Simulation summary

1. V6RhCu (Pm-3): a learned potential, harmonic, at constant volume, without any electrons' part, on a structure that the potential relaxed and DFT didn't MLIP harmonic C_V(298 K) 183.2 J/(mol K)
2. ScSiSe3 (R-3): r2SCAN+rVV10 S_vib(50 K) 17.0 J/(mol K), S_vib(100 K) 54.0 J/(mol K), S_vib(200 K) 115.5 J/(mol K), S_vib(298 K) 158.5 J/(mol K), S_vib(600 K) 241.0 J/(mol K), S_vib(1000 K) 304.0 J/(mol K)
3. V2Si5C7 (R3m): PBEsol+DMFT electronic heat capacity coefficient 17.00 mJ/(mol K²)
4. MgMnGe (P4/nmm): r²SCAN C_p(300 K) 72.3 J/(mol K), specific heat (300 K) 0.476 J/g·K, electronic specific heat C_el 0.6 J/(mol K)
5. Ca2Ir2Ni (Immm): PBEsol+DMFT electronic heat capacity coefficient 7.460 mJ/(mol K²)
6. ZrTaNb (P3m1), -3.6% biaxial strain in the (0001) plane: PBEsol+DMFT electronic heat capacity coefficient 8.832 mJ/(mol K²)
7. Hf13S24 (P-1): r²SCAN energy above the ground-state hull 13 meV/atom, atomization energy per atom 5.93 eV/atom, total DOS at the Fermi energy 0.30 per eV per atom, unenhanced Sommerfeld coefficient γ 25.9 mJ/(mol K²), ρ 6.22 g/cm^3, formation energy with SOC -1.778 eV/atom
8. Pd8Cu3 (C2/m): r²SCAN energy above the ground-state hull 12 meV/atom, atomization energy per atom 4.10 eV/atom, total DOS at the Fermi energy 1.11 per eV per atom, unenhanced Sommerfeld coefficient γ 28.7 mJ/(mol K²), ρ 11.16 g/cm^3
9. Ba2Sr2BiSbO (I4mm): r2SCAN+rVV10 S_vib(50 K) 55.3 J/(mol K), S_vib(100 K) 135.8 J/(mol K), S_vib(200 K) 240.8 J/(mol K), S_vib(298 K) 307.3 J/(mol K), S_vib(600 K) 427.0 J/(mol K), S_vib(1000 K) 515.2 J/(mol K)
10. MoCo4 (I4/m): PBEsol+DMFT electronic heat capacity coefficient 51.45 mJ/(mol K²)
11. Au6GaAl3 (P2_1/m): r²SCAN energy above the ground-state hull 51 meV/atom, atomization energy per atom 3.69 eV/atom, total DOS at the Fermi energy 0.23 per eV per atom, unenhanced Sommerfeld coefficient γ 5.5 mJ/(mol K²), ρ 12.73 g/cm^3, formation energy with SOC -0.290 eV/atom
12. SrAu4Zn6 (P-6m2): r2SCAN, harmonic r2SCAN first phonon gap ω_top/ω_bottom (no gap = 1) 1, DFT-r2SCAN zero point energy 20.4 meV/atom, r2SCAN phonon entropy S_ph(298 K) 484 J/(mol K)
13. Zr2Cu5Al (Pbam): r²SCAN energy above the ground-state hull 60 meV/atom, atomization energy per atom 4.54 eV/atom, total DOS at the Fermi energy 0.50 per eV per atom, unenhanced Sommerfeld coefficient γ 9.36 mJ/(mol K²), ρ 7.43 g/cm^3
14. Heusler HfCo2Sn (Fm-3m): PBEsol+DMFT electronic heat capacity coefficient 24.668 mJ/(mol K²)
15. CaRh5Sb2 (Immm): r²SCAN energy above the ground-state hull 123 meV/atom, atomization energy per atom 4.70 eV/atom, total DOS at the Fermi energy 0.78 per eV per atom, unenhanced Sommerfeld coefficient γ 14.64 mJ/(mol K²), ρ 9.07 g/cm^3, formation energy with SOC -0.401 eV/atom
16. Li5Ni3N3 (P-62m): r²SCAN energy above the ground-state hull 0.0 meV/atom, atomization energy per atom 3.70 eV/atom, total DOS at the Fermi energy 0.30 per eV per atom, unenhanced Sommerfeld coefficient γ 7.8 mJ/(mol K²), ρ 3.36 g/cm^3
17. CaAuGa (P-6m2): r²SCAN energy above the ground-state hull 30 meV/atom, atomization energy per atom 3.53 eV/atom, total DOS at the Fermi energy 0.42 per eV per atom, unenhanced Sommerfeld coefficient γ 2.94 mJ/(mol K²), ρ 7.78 g/cm^3, formation energy with SOC -0.762 eV/atom
18. Sc3NbO (Pm-3m): r²SCAN energy above the ground-state hull 127 meV/atom, atomization energy per atom 5.43 eV/atom, total DOS at the Fermi energy 0.88 per eV per atom, unenhanced Sommerfeld coefficient γ 10.35 mJ/(mol K²), ρ 4.66 g/cm^3
19. LaFe2Zn2C (P4/mmm), on the lattice of LaRu2Zn2C: PBEsol+DMFT electronic heat capacity coefficient 29.346 mJ/(mol K²)
20. TiP (Fm-3m), on the lattice of ScP: PBEsol+DMFT electronic heat capacity coefficient 5.550 mJ/(mol K²)
21. WMoNi2P4 (P-6m2): r²SCAN energy above the ground-state hull 0.0 meV/atom, atomization energy per atom 5.12 eV/atom, total DOS at the Fermi energy 0.25 per eV per atom, unenhanced Sommerfeld coefficient γ 4.64 mJ/(mol K²), ρ 8.07 g/cm^3, formation energy with SOC -0.557 eV/atom
22. Ca2Zn2Ga (C2/m): r²SCAN energy above the ground-state hull 23 meV/atom, atomization energy per atom 2.38 eV/atom, total DOS at the Fermi energy 0.53 per eV per atom, unenhanced Sommerfeld coefficient γ 6.20 mJ/(mol K²), ρ 4.07 g/cm^3
23. Ba3PdP (P2_1/c): r2SCAN+rVV10 energy above the ground-state hull 33 meV/atom, atomization energy per atom 3.77 eV/atom, total DOS at the Fermi energy 0.38 per eV per atom, unenhanced Sommerfeld coefficient γ 4.50 mJ/(mol K²), ρ 5.22 g/cm^3
24. Sc2MgZr5 (Amm2): r²SCAN energy above the ground-state hull 83 meV/atom, atomization energy per atom 4.72 eV/atom, total DOS at the Fermi energy 1.22 per eV per atom, unenhanced Sommerfeld coefficient γ 22.88 mJ/(mol K²), ρ 5.05 g/cm^3